Simulation summary

When electrons as charge carriers in monoclinic Zr₂TiNi₃PdAs₄ [Pm] is calculated with HSE06+SOC, the thermopower S with 1e+18 carriers/cm³ at 900 K is -13 μV K⁻¹, the thermopower S with 1e+19 carriers/cm³ at 900 K is -13 μV K⁻¹, the thermopower S with 1e+20 carriers/cm³ at 900 K is -20 μV K⁻¹ and the thermopower S with 1e+21 carriers/cm³ at 900 K is -63 μV K⁻¹.
We ran HSE06+SOC on electrons as charge carriers in monoclinic Sn₃F₈ [P2₁/c] and found that its thermopower S with 1e+18 carriers/cm³ at 900 K is -706 μV K⁻¹, its thermopower S with 1e+19 carriers/cm³ at 900 K is -508 μV K⁻¹, its thermopower S with 1e+20 carriers/cm³ at 900 K is -312 μV K⁻¹ and its thermopower S with 1e+21 carriers/cm³ at 900 K is -127 μV K⁻¹.